Calculated properties

Pb2SnZnSe4 (Pm)
functional: HISS
calculated minimum direct band gap: 2.187 eV